PBEsol predicts that WVRh6 [P-6m2] (remark: without LO-TO splitting) has a highest phonon wavenumber at q = 0 (without LO–TO splitting) of 264 1/cm. r²SCAN+rVV10 gives CrMo2Se4S2 [Pc] (remark: without LO-TO splitting) a highest phonon wavenumber at q = 0 (without LO–TO splitting) of 410 1/cm.